Simulation summary

According to r²SCAN+rVV10, GaP₃N₆ (P-1, No. 2) has a unit cell volume of 428.4 Å³ and a number of formula units Z of 4.

At the SOGGA level, Hg₃Cd₂Se₂TeS₂ (Pm, No. 6) shows a unit cell volume of 559.7 Å³ and a number of formula units Z of 2.

At the r²SCAN level, HgZn3Se3Te (P3m1) shows a unit cell volume (8 atoms) of 206.5 Å³.

According to r²SCAN, Al₅Sr₄SiAsO₁₂ (I-4, No. 82) has a unit cell volume of 800.4 Å³ and a number of formula units Z of 2.

At the PET-OMat-S+D3(BJ) (machine-learned potential) level, 2H-tungsten(IV) sulfide (P6₃/mmc, No. 194) shows a unit cell volume (Z = 2) of 105.8 Å³ and a volume per atom of 17.63 Å³.

According to LDA, Ga2PAs (R3m) has a unit cell volume (hexagonal axes) of 498.2 Å³, a number of formula units Z of 6 and a volume per atom of 20.76 Å³.

At the r²SCAN level, ordered ZnS₀.₅Se₀.₅ (I-42d, No. 122) shows a unit cell volume (16 atoms) of 337.1 Å³.

According to r²SCAN, Ga₄Pd₃La₂Si (P-4m2, No. 115) has a unit cell volume (Z = 1) of 195.1 Å³.

According to GGA-PBEsol, MgGeO3 (C2/m) has a unit cell volume of 202.8 Å³ and a number of formula units Z of 4.

According to GGA-PBE, Al₈SrBa (Cmmm, No. 65) has a unit cell volume of 462.0 Å³ and a number of formula units Z of 2.

At the PET-OMat-S (machine-learned potential) level, ScRhNiCd (F-43m) shows a unit cell volume of 257.6 Å³ and a number of atoms in the cell of 16.

According to GGA-PBEsol, CuLaSi (P6₃/mmc, No. 194) has a unit cell volume of 124.3 Å³ and a number of formula units Z of 2.

According to r²SCAN, TiTaGe (Pmmn) has a unit cell volume (Z = 2) of 101.9 Å³.

At the r²SCANh level, CsTaB2O6 (Cm) shows a unit cell volume of 291.0 Å³, a number of formula units Z of 2 and a volume per atom of 14.55 Å³.

At the r²SCAN level, CdZnCsBO₃Cl₂ (R3, No. 146) shows a unit cell volume (hexagonal axes, 27 atoms) of 674.6 Å³.

According to r²SCAN, BiSn₂NiBa (I4mm, No. 107) has a unit cell volume (10 atoms) of 268.9 Å³ and a volume per atom of 26.89 Å³.

According to GGA-PBEsol, orthorhombic tridymite (SiO2) (C2221) has a unit cell volume (Z = 8) of 367.2 Å³ and a volume per atom of 15.30 Å³.

According to vdW-DF3-opt2, cobalt disulphide (Pa-3, No. 205) has a unit cell volume of 163.3 Å³ and a number of atoms in the cell of 12.

At the r²SCAN level, ZnGeC (P-1, No. 2) shows a unit cell volume of 1178 Å³, a number of formula units Z of 24 and a volume per atom of 16.36 Å³.

At the GFN1-xTB (tight binding) level, SnPb3Se2Te2 (Cmmm) shows a unit cell volume (Z = 2) of 432.0 Å³.

At the LDA level, fluorite SrF2 (Fm-3m) shows a unit cell volume of 182.3 Å³ and a number of atoms in the cell of 12.

At the r²SCAN+SOC level, Ti2MoSb (P4/mmm) shows a unit cell volume of 69.06 Å³, a number of formula units Z of 1 and a volume per atom of 17.26 Å³.

According to r²SCAN, Y₅NS₅ (C2/m, No. 12) has a unit cell volume of 474.1 Å³ and a number of formula units Z of 2.

According to r²SCAN, Zr₃LiC₂ (P6₃/mmc, No. 194) has a unit cell volume of 208.3 Å³ and a number of formula units Z of 2.